Crystal  Space group  Theory  Slope of ln(magnetic moment) vs. ln(volume)  Bulk modulus (K) [GPa]
MnAl5  Pmma  r2SCAN  1.79  83.9
Mn2RuGe  F-43m, cubic  r2SCAN  0.97  148
Ba6AuAs2  C2/m, monoclinic  r2SCAN+rVV10  -0.85  12.6
Sr6FeIr2O12  C2/m, monoclinic  r2SCAN+U  0.03  139